{"compound": "Sr5Sb2O2", "space_group": "Ima2", "method": "HSE06", "optical birefringence at a wavelength of 193 nm based on the HSE06 electronic structure": 0.269, "HSE06 refractive index at 193 nm": 1.35}